Zr4BiAs2P (No. 187)
functional: r²SCAN
absorption cross section per unit volume of a small sphere in water from 400 to 700 nm: 17 μm²/μm³
absorption cross section per unit volume of a small sphere in water from 700 to 1350 nm: 5.0 μm²/μm³

Hf-Pt-Ag compound Hf2Pt9Ag (No. 123)
functional: r²SCAN
absorption cross section per unit volume of a small sphere in water from 400 to 700 nm: 11 μm²/μm³
absorption cross section per unit volume of a small sphere in water from 700 to 1350 nm: 4.2 μm²/μm³

Zr-Cu-Au compound ZrCuAu2 (No. 59)
functional: r²SCAN
absorption cross section per unit volume of a small sphere in water from 400 to 700 nm: 18 μm²/μm³
absorption cross section per unit volume of a small sphere in water from 700 to 1350 nm: 5.6 μm²/μm³

La2AuGe3 (lanthanum gold germanide) (No. 69)
functional: r²SCAN
absorption cross section per unit volume of a small sphere in water from 400 to 700 nm: 14 μm²/μm³
absorption cross section per unit volume of a small sphere in water from 700 to 1350 nm: 5.8 μm²/μm³

Pd-Cu-Zn compound PdCu2Zn6 (No. 189)
functional: r²SCAN
absorption cross section per unit volume of a small sphere in water from 400 to 700 nm: 16 μm²/μm³
absorption cross section per unit volume of a small sphere in water from 700 to 1350 nm: 2.6 μm²/μm³

Ca2NiPdN (calcium nickel palladium nitride) (No. 123)
functional: r²SCAN
absorption cross section per unit volume of a small sphere in water from 400 to 700 nm: 24 μm²/μm³
absorption cross section per unit volume of a small sphere in water from 700 to 1350 nm: 3.8 μm²/μm³

Sr-Mg-Ag compound SrMg9Ag2 (No. 141)
functional: r²SCAN
absorption cross section per unit volume of a small sphere in water from 400 to 700 nm: 13 μm²/μm³
absorption cross section per unit volume of a small sphere in water from 700 to 1350 nm: 2.8 μm²/μm³

DyNi12B6 (R-3m)
functional: r²SCAN
absorption cross section per unit volume of a small sphere in water from 400 to 700 nm: 21 μm²/μm³
absorption cross section per unit volume of a small sphere in water from 700 to 1350 nm: 5.2 μm²/μm³